Calculated properties

crystal & space group & theory & result \\
\hline
Y4AsP2Sb & Cmmm & PET-MAD-S 1.6 (machine-learned potential) & formation energy -1.71 eV/atom \\
C8H34Al2N6O16P4 & P-1 & r2SCAN+rVV10 & field gradient Vzz (Al) -0.96 ×10²¹ V/m²; field gradient's asymmetry (Al) 0.43; quadrupole coupling size (Al) 3.41 MHz; highest NQR line (Al) 0.988 MHz \\